DFT (r2SCAN) gives MgNbB4 [Pmma] a unit-cell volume of 110.6 Å³, a number of formula units Z of 2 and a volume per atom of 9.220 Å³. hybrid DFT (HSE06) predicts that trigonal Ag₈CuSn₃ [P3m1] has a unit-cell volume (12 atoms) of 237.1 Å³. DFT (PBEsol) gives cubic BaPdS [P2₁3] a unit-cell volume (12 atoms) of 279.5 Å³. PET-MAD-S 1.6 (machine-learned potential) gives rhombohedral MgZnAl₄O₈ [R3m] a unit-cell volume (hexagonal axes) of 393.5 Å³, a number of formula units Z of 3 and a volume per atom of 9.369 Å³.